Calculated properties

| formula | symmetry | case | functional | result |
|---|---|---|---|---|
| Na3UN3 | I4/mcm | - | r2SCAN meta-GGA | formation enthalpy -0.7 eV per atom |
| Mg3IrAu2 | P4/mmm | - | PET-OMAD-S (machine-learned potential) | bulk modulus 101 GPa |
| La3In3Ga | P-1 | neutral point defect v_Ga, 28-atom cell, from the pure elements | r2SCAN meta-GGA | E_form 2.0 eV |
| SrSe(100) with a Si2CN4(100) overlayer | - | - | r2SCAN+rVV10 with HSE06 band edges | VBO (film relative to the substrate) -0.88 eV; CBO (film relative to the substrate) 1.95 eV |
| Rb2AuBr3Cl | Amm2 | - | DFT-LDA | electronic DOS in a window of about ±0.2 eV centered on the Fermi energy 0.455 states/eV per atom |
| CuScOSe | P4/nmm | free holes | HSE06 with spin–orbit coupling | maximum power factor divided by relaxation time at room temperature 28 ×10¹⁰ W/(m K² s); maximum power factor divided by relaxation time at 600 K 64 ×10¹⁰ W/(m K² s); maximum power factor divided by relaxation time at 900 K 91 ×10¹⁰ W/(m K² s) |
| BaPtBi3 | Pmn2_1 | - | r2SCAN+rVV10 | Drude plasma frequency 3.45 eV; RMS Fermi velocity 5.47 ×10⁵ m/s; product of electrical resistivity ρ and carrier mean free path λ 25.2 ×10⁻¹⁶ Ω m²; minimum unscreened plasma frequency 3.20 eV; maximum plasma energy ħω_p 3.85 eV; electrical resistivity times electron mean free path (ρ·λ) for transport along the best axis 22.7 ×10⁻¹⁶ Ω m² |
| Y4InCBi | Cmcm | - | r2SCAN meta-GGA | CIE L* 69; a* 5; b* (CIELAB color) 1; chroma (C*ab) 5 |